Computed values

Fr2NaAlH6 in Fm-3m | r²SCAN | highest NQR line (H): 0.027 MHz
Th2Co2Au in Cmmm | r²SCAN | highest NQR line (Th): 178 MHz | field gradient Vzz (Co): -6.23 ×10²¹ V/m² | field gradient's asymmetry (Co): 0.75
Ba2ZnTaO6 in Fm-3m | r²SCAN | highest NQR line (O): 0.802 MHz
Fr2MnCl6 in Fm-3m | r²SCAN+U+rVV10 | highest NQR line (Cl): 19.7 MHz
KBaCoH6 in F-43m | r²SCAN | highest NQR line (H): 0.053 MHz
Ba4CaB3N6 in Im-3m | r²SCAN | highest NQR line (N): 0.059 MHz
Cs2AgAuCl6 in Fm-3m | r²SCAN+rVV10 | highest NQR line (Cl): 22.7 MHz
NbCoNiB2 in I-4m2 | r²SCAN | highest NQR line (B): 0.082 MHz
Ti4PN2S in P-6m2 | r²SCAN | highest NQR line (S): 2.52 MHz
LiRh2Be2 in P4/mbm | r²SCAN | highest NQR line (Be): 0.044 MHz